Simulation summary

Crystal, Space group, Method, Remark, Magnetic moment per formula unit [μB]
strontium cobalt molybdenum oxide Sr2CoMoO6, "Fm-3m, cubic", DFT (PBE), other calculations of this phase find no net moment, 3.00
intermetallic Mn13Sn3, "Pm-3m, cubic", DFT (r2SCAN), doubtful: the cell isn't fully relaxed; another spin order may be lower, 46.17